Calculations on Hg2TeI3 (No. 14) with r2SCAN+D4 yield a unit-cell volume of 906.5 Å³ and a number of atoms in the cell of 24.
With PBE0, we obtain for BeSiO3 (Ibam) a cell volume of 424.0 Å³, a number of atoms in the cell of 40 and a volume per atom of 10.60 Å³.